| Crystal | Symmetry | System | Functional | Remark | Result |
|---|---|---|---|---|---|
| amorphous Sr40Si38Al22 oxide | - | - | r2SCAN | a learned potential made the glass | form. energy -3.163 eV atom⁻¹ |
| Dy5Hg2Bi | I4/mcm | - | r2SCAN | 4f moments left out | magnetic moment 0.0 Bohr magnetons per atom |
| Al8As3Sb5 | R3m | at 8 GPa | PBEsol | doubtful: the gap is so narrow that the bands may be inverted | hole eff. mass (directional harmonic avg.) 0.297 m_e |
| Sr₂Ni₃IrAs₄ | P-4m2, no. 115 | - | r2SCAN | - | d ln M/d ln V 2.86; incompressibility K 105 GPa |
| Sc₂MnFe₂ | Pmmn, no. 59 | - | r2SCAN | - | V_zz at the Sc nucleus -2.97 ×10²¹ V/m²; EFG asymmetry (Sc) 0.22; absolute value of eQV_zz/h at the scandium nucleus 15.8 MHz; highest-frequency Sc NQR line 3.36 MHz; V_zz at the Mn nucleus 4.39 ×10²¹ V/m²; EFG asymmetry (Mn) 0.52 |
| spinel ZnGa₂O₄ | Fd-3m, no. 227 | - | r2SCANh | - | elastic tensor component C33 281 GPa; elastic tensor component C44 123 GPa; elastic tensor component C66 123 GPa |
| cubic KZnF₃(100) deposited on hexagonal WS₂(0001) | - | - | r2SCAN+rVV10 with HSE06 band edges | - | band offset VBM(KZnF₃) − VBM(WS₂) -2.63 eV; band offset CBM(KZnF₃) − CBM(WS₂) 2.25 eV |
| Hg2BeTe3 | Cc | (101) surface | r2SCAN | - | γ_surf 0.2 J m-2 |
| rhombohedral YOF | R-3m | interstitial Ta | r2SCAN with HSE06 band edges | further charges may be stable | photoluminescence linewidth at 300 K for recombination of a valence-band hole with the defect in charge state +2 0.57 eV |
| Ac₂OH₄ | R-3m, no. 166 | - | r2SCAN | - | V/N 14 A^3/atom |
| Ba₂BS₆ | P2₁/c, no. 14 | - | r2SCAN+rVV10 | - | electron effective mass 4.50 m_e |
| Ca₆IrAu | P-31c, no. 163 | - | r2SCAN | - | V_zz at the Ca nucleus -3.41 ×10²¹ V/m²; EFG asymmetry (Ca) 0.25; absolute value of eQV_zz/h at the calcium nucleus 3.37 MHz; highest-frequency Ca NQR line 0.717 MHz |
| BaTe₄O₉ | C2/c, no. 15 | fluorine substitutional on oxygen, Wyckoff site 8f, x = 0.01, y = 0.5, z = 0.06, optimal growth conditions for forming this defect | r2SCAN with HSE06 band edges | further charges may be stable | formation energy at the VBM for charge state +1 -1.18 eV; formation energy at the VBM for charge state 0 1.80 eV; formation energy at the VBM for charge state -1 4.16 eV |
| Rb5Fe3O6 | I-42d | - | r2SCAN+U | - | energy above the convex hull 3 meV/atom; volumetric mass density 4.13 g/cc |
| ZnBeTe₂ | R3m, no. 160 | - | r2SCAN+rVV10 | - | magnetic moment 0.0 Bohr magnetons per atom |
| ZnRhF₅ | C2/c, no. 15 | dysprosium substitutional on zinc, at the chemical potential limit most favorable to the defect | r2SCAN with HSE06 band edges | further charges may be stable | formation energy at the VBM for charge state +1 -1.14 eV; formation energy at the VBM for charge state 0 0.91 eV |
| Ca₄BiNTe | Cmcm, no. 63 | conduction-band electrons | r2SCAN with spin–orbit coupling | The undoped crystal's own electrons and holes change the coefficient by 10 μV/K or more up to 10¹⁸ per cm³ at 900 K, and the second set's often at heavier doping and lower temperature too. Those values hang on the gap, and on giving electrons and holes the same relaxation time. r2SCAN usually makes a gap too narrow. HSE06 gives these bands a gap of 0.87 eV | peak thermoelectric power factor per relaxation time at 300 K 2.9 ×10¹⁰ W/(m K² s); peak thermoelectric power factor per relaxation time at 600 K 8.0 ×10¹⁰ W/(m K² s); peak thermoelectric power factor per relaxation time at 900 K 15 ×10¹⁰ W/(m K² s) |
| Ba₂MgPt₂Sn₃ | Cm, no. 8 | - | r2SCAN | - | bulk modulus K 54 GPa |
| orthorhombic BaF₂ | - | - | r2SCAN with HSE06 band edges | only lower bounds | p-type pinning level above the valence band edge 0.29 eV; n-type doping limit below the CBM 0.72 eV |
| IrTe₆Br₃ | R-3c, no. 167 | - | r2SCAN+rVV10 | - | electron effective mass 0.44 m_e |
| BaLa₂IrO₆(O₂) | P2/m, no. 10 | - | r2SCAN | - | V/N 14 A^3/atom |
| Tl₂IrBr₂Cl₄ | C2/m, no. 12 | - | HSE06 | - | calculated band-gap energy 0.4 eV |
| RbGdHgSe₃ | Cmcm, no. 63 | - | r2SCAN+rVV10 | - | Hg 5d-band center vs. VBM (occupied states) -6.73 eV; occupation n_4p per Se atom 4.8; Se 4p-band center vs. VBM (occupied states) -1.71 eV |
| AgSnGaF₆ | P3, no. 143 | under biaxial strain of +1.5% in the (0001) plane | PBEsol | - | E(ε) − E(0) 1.705 meV/atom; average of the two in-plane principal stresses (tension taken as positive) 1.270 GPa |
| amorphous Zr84La16 oxide | - | - | r2SCAN with HSE06's shift | a learned potential made the glass | calculated Tauc optical gap 5.188 eV; optical constant n at 633 nm 2.162 |
| Rb₂CaNiBr₆ | Fm-3m, no. 225 | - | r2SCAN+U+rVV10 | - | E_f -1.7 eV atom⁻¹ |
| GeNb(PO₄)₃ | R3c, no. 161 | - | HSE06 | - | calculated band-gap energy 4.8 eV |
| PbGe₂SeTe₂ | P3m1, no. 156 | - | SCAN+rVV10 | - | E_f -0.2 eV atom⁻¹ |
| NbNiSi | Imma | - | SevenNet-l3i5 (machine-learned potential) | - | G_VRH 92.02 GPa; aggregate Young's modulus Y (VRH) 243.5 GPa; Poisson's ratio ν_H in the Hill approximation 0.323; longitudinal sound velocity v_l (polycrystalline) 6.873 km s⁻¹; speed of sound (shear waves, polycrystal) 3.515 km s⁻¹; Debye temperature from elastic constants 494.1 K |
| TiGeTe | P4/nmm | - | G0W0@r2SCAN | - | hot-electron lifetime at 2 eV (G0W0) 5.2 fs; G0W0 electron inelastic mean free path at 2 eV 1.0 nm; G0W0 electron inelastic mean free path at 5 eV 1.3 nm; G0W0 hole lifetime at 2 eV 8.5 fs; G0W0 hole inelastic mean free path at 2 eV 4.3 nm |
| RbCuAsCl₆ | C2, no. 5 | - | r2SCAN+U+rVV10 | - | V/N 28 A^3/atom |
| ScMnInBi₃ | C2/m, no. 12 | - | r2SCAN+rVV10 | - | volumetric mass density 8.33 g/cc; decomposition energy (negative if stable) 187 meV/atom; cohesive energy E_c 3.12 eV atom⁻¹; DOS at the Fermi level 0.51 per eV per atom |